Simulation summary

Y2HfN2 [Immm] by r²SCAN => crystallographic density D_x 7.72 g cm⁻³, energy above the lowest-energy combination of other phases 134 meV/atom, cohesive energy of the solid 6.30 eV atom⁻¹, density of states at the Fermi energy 0.50 per eV per atom
Cs2GaH4F [P4/mmm], with the lattice vectors of Cs2AlH4F by HSE => calculated E_g^dir 2.746 eV, median ħω of optical transitions 9.654 eV